Simulation summary

We ran OFR2 on Pd7Hg intermetallic (#225) and found that its cell volume is 487.4 Å³, its number of atoms in the cell is 32 and its volume per atom is 15.23 Å³.